Computed values

r²SCAN predicts that the a-Nd$_{0.5}$Zr$_{0.5}$O$_{1.5}$N$_{0.17}$–GaN interface (remark: a learned potential made the glass) has an insulator density of 6.004 g/cm3 and an electronic dielectric constant of the gate insulator of 4.510.

r²SCAN predicts that Ca$_3$EuZr$_4$O$_{12}$ (Pm, No. 6) has an occupation n_2p per O atom of 5.0 and a mean energy of the filled oxygen 2p states measured from the valence band edge of -5.48 eV.